formula	space group	method	result
LaScAgGa	F-43m	DFT (r2SCAN)	formation energy -0.41 eV per atom
Br1 H1 Na2 O1	P2_1/m	r2SCAN+D3(BJ)	largest normal-mode wavenumber at the simulation cell's Brillouin-zone center 3767 cm-1